First-principles data

Q: What does AM05 give for Ba$_{2}$Zn$_{2}$Sb$_{2}$O [P6$_{3}$/mmc, No. 194]?
A: The conventional cell volume is 364.4 Å³, the number of formula units Z is 2 and the volume per atom is 26.03 Å³.

Q: What does r²SCAN+rVV10 give for NaLi$_{2}$GaP$_{2}$ [Pmc2$_{1}$, No. 26]?
A: The conventional cell volume (Z = 2) is 199.6 Å³.

Task: estimate the r2SCAN result for rock salt InN [Fm$\bar{3}$m, No. 225].
Answer: conventional cell volume 101.4 Å³, number of atoms in the cell 8 and volume per atom 12.67 Å³

Q: What does HISS give for CaPd$_{2}$GeSi [P4/nmm, No. 129]?
A: The conventional cell volume is 180.4 Å³ and the number of atoms in the cell is 10.

Task: estimate the r²SCAN+rVV10 result for GaBr [Cmcm].
Answer: conventional cell volume (8 atoms) 211.4 Å³

Q: What does r2SCAN give for Sb$_{2}$O$_{5}$ [C2/c, No. 15]?
A: The conventional cell volume is 322.9 Å³ and the number of formula units Z is 4.

Task: estimate the PBEsol result for ZnGeSn$_{2}$O$_{6}$ [R3, No. 146].
Answer: conventional cell volume (hexagonal axes, Z = 3) 360.7 Å³

Task: estimate the PBEsol result for Ga$_{2}$PSb [C2/m, No. 12].
Answer: conventional cell volume (8 atoms) 157.5 Å³

Q: What does PBE give for Au [Im-3m]?
A: The conventional cell volume is 36.01 Å³, the number of atoms in the cell is 2 and the volume per atom is 18.01 Å³.

Task: estimate the HSE06 result for MgAl$_{2}$Se$_{4}$ [Cccm, No. 66].
Answer: conventional cell volume (28 atoms) 656.2 Å³

Task: estimate the HSE06 result for Rb$_{2}$ZrBr$_{5}$Cl [I4mm, No. 107].
Answer: conventional cell volume (Z = 2) 636.2 Å³ and volume per atom 35.35 Å³

Task: estimate the r²SCAN+SOC result for NbWMo$_{2}$ [Immm, No. 71].
Answer: conventional cell volume (Z = 2) 129.8 Å³

Q: What does LDA give for Mn3Fe3Cd2 [P-6m2]?
A: The conventional cell volume is 100.1 Å³ and the number of atoms in the cell is 8.

Task: estimate the r²SCAN+rVV10 result for SrRh [R-3m].
Answer: conventional cell volume (hexagonal axes) 389.4 Å³, number of atoms in the cell 12 and volume per atom 32.45 Å³

Q: What does SevenNet-l3i5 (machine-learned potential) give for CoNi$_{3}$GeSi$_{3}$ [Pm, No. 6]?
A: The conventional cell volume (Z = 1) is 99.14 Å³ and the volume per atom is 12.39 Å³.

Q: What does PBE give for cubic CsPbCl$_{3}$?
A: The conventional cell volume (5 atoms) is 187.7 Å³.

Q: What does vdW-DF3-opt2 give for Sc3GaO [Pm-3m]?
A: The conventional cell volume (5 atoms) is 80.51 Å³.

Q: What does r²SCAN+rVV10 give for SrC$_{2}$ [Pa$\bar{3}$, No. 205]?
A: The conventional cell volume is 231.4 Å³, the number of formula units Z is 4 and the volume per atom is 19.28 Å³.

Q: What does HSE06+D3 give for Li$_{2}$CaGeO$_{4}$ [I$\bar{4}$2m, No. 121]?
A: The conventional cell volume (16 atoms) is 166.1 Å³ and the volume per atom is 10.38 Å³.

Task: estimate the PET-OMat-S (machine-learned potential) result for InGa$_{2}$BN$_{4}$ [P3m1, No. 156].
Answer: conventional cell volume (8 atoms) 90.66 Å³

Q: What does r²SCAN+rVV10 give for Ti$_{2}$SnO$_{5}$ [P2$_{1}$/c, No. 14]?
A: The conventional cell volume (Z = 4) is 439.4 Å³.

Q: What does BEEF-vdW give for rock salt NbC [Fm$\bar{3}$m, No. 225]?
A: The conventional cell volume is 90.24 Å³, the number of formula units Z is 4 and the volume per atom is 11.28 Å³.

Q: What does r²SCAN+rVV10 give for NaYO$_{2}$ [R$\bar{3}$m, No. 166]?
A: The conventional cell volume (hexagonal axes, Z = 3) is 163.4 Å³.

Q: What does r²SCAN+rVV10 give for In$_{5}$NAs$_{4}$ [Imm2, No. 44]?
A: The conventional cell volume is 500.7 Å³ and the number of atoms in the cell is 20.